First-principles data

1. B37N32H31 glass (at.%, 2.405 g/cm3): r2SCAN+rVV10 (remark: a learned potential made the glass) Young's modulus 282.043 GPa, mean coordination 3.668, mean bond length 1.537 Å, formation energy -0.561 eV/atom, pressure 12.547 GPa
2. Si58C23H19 glass (at.%, 2.174 g/cm3): r2SCAN+rVV10 (remark: a learned potential made the glass) Young's modulus 109.788 GPa, mean bond length 2.113 Å, formation energy 0.199 eV/atom, pressure -3.114 GPa
3. amorphous B60C40 at 1.971 g/cm³: r2SCAN+rVV10 (remark: a learned potential made the glass) Young's modulus 207.758 GPa, mean coordination 4.057, mean bond length 1.654 Å, formation energy 0.385 eV/atom, pressure -5.522 GPa
4. rutile NbO2: r2SCAN meta-GGA Young's modulus 268 GPa
5. amorphous C51H29Si15O5 at 2.197 g/cm³: r2SCAN+rVV10 (remark: a learned potential made the glass) Young's modulus 149.736 GPa, mean coordination 3.461, mean bond length 1.675 Å, formation energy -0.007 eV/atom, pressure 3.470 GPa
6. L12 ScIr3 (Pm-3m): r2SCAN meta-GGA Young's modulus 318 GPa, Poisson ratio 0.30, density 17.2 g/cm³, hydrostatic bulk modulus 265 GPa, universal anisotropy index 1.2, bulk over shear modulus 2.17
7. amorphous Si84C9O7 at 2.411 g/cm³: r2SCAN+rVV10 (remark: a learned potential made the glass) Young's modulus 130.179 GPa, mean bond length 2.233 Å, formation energy -0.039 eV/atom, pressure -1.398 GPa